When KRb3Pt2H4 (P-4m2, no. 115) is calculated with PET-MAD-S 1.6 (machine-learned potential), the unit-cell volume is 254.0 Å³ and the number of formula units Z is 1.

When W2NbMo5 (C2/m) is calculated with r2SCAN, the unit-cell volume (16 atoms) is 255.3 Å³.

When FeAlO3 (R-3, no. 148) is calculated with r2SCAN, the unit-cell volume (hexagonal axes, Z = 6) is 280.8 Å³ and the volume per atom is 9.360 Å³.

We ran PBEsol on Zn2AsBr (P3m1, no. 156) and found that its unit-cell volume is 99.57 Å³ and its number of formula units Z is 1.

When TiNbRu4PtAl3 (Amm2, no. 38) is calculated with PET-OMat-S (machine-learned potential), the unit-cell volume is 291.3 Å³ and the number of formula units Z is 2.

We ran PBEsol on Ba3CaZn2 (P4mm, no. 99) and found that its unit-cell volume is 222.3 Å³ and its number of formula units Z is 1.

We ran r2SCAN+rVV10 on ScWAs3 (Cm, no. 8) and found that its unit-cell volume (Z = 30) is 2757 Å³.

When Sc3O (P6_322, no. 182) is calculated with SevenNet-0 (machine-learned potential), the unit-cell volume is 140.0 Å³ and the number of atoms in the cell is 8.